* hexagonal LaPt4Zn [P-6m2]: DFT-r2SCAN density of states at the Fermi energy 0.63 per eV per atom
* tetragonal Pd6GaTe [P4/mmm]: DFT-r2SCAN density of states at the Fermi energy 0.48 per eV per atom
* rhombohedral Mg8Ag6Sn [R-3]: DFT-r2SCAN density of states at the Fermi energy 0.36 per eV per atom
* tetragonal SrPtAl2Ge [I4mm]: DFT-r2SCAN density of states at the Fermi energy 0.29 per eV per atom
* monoclinic PdZnInGa [Cm]: DFT-r2SCAN density of states at the Fermi energy 0.25 per eV per atom
* orthorhombic Ba6Bi6O17 [Immm]: DFT-r2SCAN density of states at the Fermi energy 0.11 per eV per atom
* tetragonal FePt3 [I4/mmm]: DFT-r2SCAN density of states at the Fermi energy 0.78 per eV per atom
* orthorhombic NiPd3 [Pmm2]: DFT-r2SCAN density of states at the Fermi energy 1.08 per eV per atom